DFT results

Ti2AuN (Cmcm) | DFT (r2SCAN) | reflectance at 450 nm 51 % | reflectance at 550 nm 54 % | reflectance at 633 nm 53 % | reflectance at 650 nm 54 %
Hf2Ru3Ga (P4/mmm) | DFT (r2SCAN) | electron occupation of the 5d subshell per hafnium atom 2.8 | occupied Hf 5d band center relative to the Fermi level -2.67 eV | electron occupation of the 4d subshell per ruthenium atom 7.4 | occupied Ru 4d band center relative to the Fermi level -2.25 eV | electron occupation of the 4s subshell per gallium atom 1.0 | occupied Ga 4s band center relative to the Fermi level -7.21 eV